rVV10 predicts that a sheet of Zr2TiS3Se3 (Cm) (1 layer) has a surface ionisation energy of 5.80 eV.